{"compound": "CuAgHgSiS4", "space_group": "Pc, no. 7", "method": "DFT-HSE06", "cell volume [Å³]": 335.7, "number of atoms in the cell": 16, "volume per atom [Å³]": 20.98}
{"compound": "Hf5TaC4", "space_group": "C2/m, no. 12", "method": "DFT-r2SCAN", "cell volume [Å³]": 288.6, "number of formula units Z": 2}